Calculated properties

r2SCAN with HSE06 band edges run on largely disordered Y3Nb on amorphous Al2O3 (remark: a learned potential made the glass; doubtful) finished: p-type Schottky barrier height = 5.031 eV